| Crystal | Symmetry | System | Method | Remark | Result |
|---|---|---|---|---|---|
| TiPd3In | C2/m | - | r²SCAN | - | theoretical band gap 0.00 eV |
| Ga2Ag2TeS3 | C2 | substitutional thulium impurity at the silver site | r2SCAN with HSE06 band edges | further charges may be stable | spectral width of the emission at T = 300 K (h⁺ capture, initial q = 0) 0.42 eV |
| TiCu9 | C2/m | - | r²SCAN | - | interband ε_2 at 3 eV 11; interband ε_2 at 5 eV 5.9 |
| zirconium niobium molybdenum germanide ZrNbMo2Ge2 | Pmn21 | - | PET-MAD-S 1.6 (machine-learned potential) | - | heat of formation -0.50 eV atom⁻¹ |
| MgP2O6 | C2/c | temperature: 300, mass of: Mg, mass: 65.4 | Boltzmann equation in r2SCAN, with Mg's mass set to 65.4 | - | wave-like tunneling fraction of the lattice thermal conductivity at 300 K from the Boltzmann transport equation in r2SCAN with the mass of one element altered 4.61 %; four-phonon scattering fraction for heat-carrying modes at 300 K from the Boltzmann transport equation with r2SCAN and an altered atomic mass for one element 14.5 %; phonon mean free path at 50% cumulative lattice thermal conductivity at 300 K (BTE, r2SCAN, one element's mass changed) 13.6 nm; κ_ph,a (300 K, r2SCAN BTE, modified mass for one atomic species) 4.79 W m⁻¹ K⁻¹; b-axis lattice thermal conductivity at 300 K (BTE, r2SCAN) with the atomic mass of one element changed 4.81 W m⁻¹ K⁻¹; lattice thermal conductivity along the c axis at 300 K (BTE, r2SCAN, one element's mass modified) 11.42 W m⁻¹ K⁻¹ |
| Lu5GaS9 | P-1 | F on S's site, site 2i at 0.09 0.98 0.81, in the growth that favours it most | r2SCAN with HSE06 band edges | - | defect formation energy with E_F halfway between the VBM and CBM 1.10 eV |
| yttrium nickel iridium phosphide Y2NiIr4P3 | P-4m2 | - | r²SCAN | - | Y 4d partial density of states at the Fermi level per eV per Y atom 0.25; Ni 3d partial density of states at the Fermi level per eV per Ni atom 0.73; Ir 5d partial density of states at the Fermi level per eV per Ir atom 0.26; P 3p partial density of states at the Fermi level per eV per P atom 0.11 |
| Ca-Au-In compound CaAu2In | P63/mmc | - | r²SCAN | - | D(E_F) 0.37 per eV per atom |
| Pt-Co-Al compound PtCoAl | P-62m | - | EAM (force field) | - | frequency of the lowest Γ-point optical mode (negative values denote imaginary frequencies) 27.53 cm^-1 |
| La2IrAu3Al4 | P-4m2 | - | r²SCAN | - | interband ε_2 at 3 eV 7.8; interband ε_2 at 5 eV 8.1 |
| lithium aluminum tin oxide LiAlSn2O6 | R3 | - | rigid-ion Morse (force field) | - | frequency of the lowest Γ-point optical mode (negative values denote imaginary frequencies) 177.5 cm^-1 |
| Ni-Zn-Ga compound Ni4Zn3Ga | Pmma | - | r²SCAN | - | Re(ε) at 633 nm -6.7; imaginary part of the relative permittivity at 633 nm 13 |
| V-Pt-Al compound V12PtAl3 | Pmmm | (010) surface, terminated by V4Al2 over 2 V and, on the other side, terminated by 2 V over V4PtAl | r²SCAN | - | average surface energy 2.40 J/m2; isotropic part of the mean tensile surface stress 2.1 N/m |
| ScInP2O8 | I-4m2 | at a temperature of 600 K | r²SCAN | - | phonon thermal conductivity along the a axis 4.5 W m⁻¹ K⁻¹; b-axis lattice thermal conductivity 4.5 W m⁻¹ K⁻¹; c-axis lattice thermal conductivity 5.8 W m⁻¹ K⁻¹ |
| Ga3Ge | P63/mmc | - | r²SCAN | - | average volume per atom 18.2 A^3/atom |
| scandium tungsten oxide Sc2WO6 | P42/mnm | native tungsten interstitial | HSE | further charges may be stable | (4+/6+) charge transition level above the VBM 2.19 eV; (4+/6+) charge transition level below the CBM 1.74 eV; (2+/4+) charge transition level above the VBM 2.69 eV; (2+/4+) charge transition level below the CBM 1.24 eV; (+/2+) charge transition level above the VBM 2.92 eV; (+/2+) charge transition level below the CBM 1.01 eV |
| P6/mmm YSi2(10-10) on Pa-3 CoS2(100) | - | - | r2SCAN+rVV10 | - | work of separation 1.37 J/m2; closest atomic contact across the interface 2.32 angstrom; work function of YSi2 minus that of CoS2 -0.28 eV |
| rubidium telluride Rb2Te5 | C2/m | - | GGA-PBEsol | - | Voigt–Reuss–Hill shear modulus 8.94 GPa; aggregate Young's modulus Y (VRH) 23.22 GPa; ν_H 0.299; speed of sound (longitudinal, polycrystalline) 2.478 km s⁻¹; polycrystalline shear wave velocity 1.328 km s⁻¹; Debye temperature from elastic wave velocities 131.5 K |
| C6H14N8O2 | C2/c | - | r2SCAN+rVV10 | - | first-order pressure coefficient of the electronic gap -173 meV/GPa; theoretical dE_g/d ln V 2.59 eV; theoretical rate of change of the minimum vertical gap with the natural logarithm of volume 2.39 eV; modulus of hydrostatic compression 14.9 GPa |
| dysprosium silver telluride DyAgTe2 | P-421m | - | HSE | - | high-frequency dielectric constant ε_∞ 9.27; refr. index 3.04; birefringence 0.129; optical reflectivity at photon energies below E_g 0.256; α_el 20.3 Å³ per formula unit |
| Nb-W-Al compound Nb6WAl | Amm2 | - | r²SCAN | - | D(E_F) 0.75 per eV per atom |
| zirconium titanium bismuth antimonide Zr2Ti2BiSb | I4mm | - | r²SCAN | - | elastic stiffness constant C11 150 GPa; elastic stiffness constant C12 89.6 GPa; elastic stiffness constant C13 87.6 GPa; elastic stiffness constant C33 188 GPa; elastic stiffness constant C44 27.8 GPa; elastic stiffness constant C66 111 GPa |
| Y-Ru-Ga compound YRuGa | P-6m2 | - | BEEF-vdW | - | DOS within ~0.2 eV of E_F 0.706 states/eV per atom; mean Fermi speed 4.654 10⁵ m/s |
| sodium orthoplumbate | P-1 | native oxygen interstitial | r2SCAN with HSE06 band edges | - | (0/+) charge transition level above the VBM 1.33 eV; (0/+) charge transition level below the CBM 1.48 eV; (−/0) charge transition level above the VBM 1.93 eV; (−/0) charge transition level below the CBM 0.89 eV |
| Cmcm ZrSi2(010) on P43212 SiO2(101), fit 3 | - | - | r2SCAN+rVV10 | this method failed a lab check: work of separation | work of separation 2.15 J/m2 |
| tantalum sulfide Ta2S | Pbcm | - | r²SCAN | - | density of states at the Fermi level with spin-orbit coupling 0.35 per eV per atom; E_coh with spin-orbit coupling 6.70 eV atom⁻¹ |
| Na3Pd12Ag | Im-3m | - | r²SCAN | - | heat of formation -0.01 eV atom⁻¹ |
| AgHgPS4 | Pc | - | r²SCAN | - | m_e* at 12° from a 0.29 m_0; electron mass 12° off the ab-plane normal 0.33 m_0; effective electron mass in the b direction 0.41 m_0 |
| rubidium barium tin telluride Rb2BaSn2Te4 | C2/m | - | r²SCAN | - | frequency of the lowest Γ-point optical mode (negative values denote imaginary frequencies) 38.05 cm^-1 |
| V2AtCl5 | Pm | - | r2SCAN+U+rVV10 | - | energy separation to the next valence band of the same spin 0.00 eV |
| Ni-Au-Zn compound NiAuZn6 | C2/m | - | r²SCAN | - | ρλ figure of merit along the worst transport axis 13.3 ×10⁻¹⁶ Ω m² |
| Mn-Ga-Al compound Mn5Ga2Al | I4/mmm | - | r²SCAN | - | calculated density 6.52 g/cm^3 |